Calculations on Pb5SnS5Se in Pm (-1% uniaxial strain along [100]) with PBEsol yield a V/N of 25.6 Å³ per atom.